Formula & Symmetry & Functional & Volume of the unit cell (20 atoms) [Å³] \\
\hline
Cs2KYBr6 & I4/mmm & SevenNet-0+D3(BJ) (machine-learned potential) & 808.3 \\